DFT results

Compound; Space group; Case; Method; Total magnetic moment change ΔM [μB]
rhombohedral diantimony tritelluride; R-3m, #166; neutral Te vacancy defect (VTe), 6c site (0, 0, 0.21), under Te-rich conditions; r2SCAN+rVV10; 0.0